Calculated properties

DFT (r2SCAN) predicts that the 151Eu Mössbauer spectrum of Fr2EuAgF6 (Fm-3m) has an isomer shift against EuF3 (Eu) of 1.0 mm/s.